compound & symmetry & system & method & energy of cleavage [J/m²] \\
\hline
P1 S1 Y1 Zn1 & R-3m & two-dimensional structure, 1L nanosheet & r2SCAN+D3(BJ) & 0.30 \\
In1 S2 Sb3 Te4 & P1 & two-dimensional structure, 1L nanosheet & r2SCAN+D3(BJ) & 0.29 \\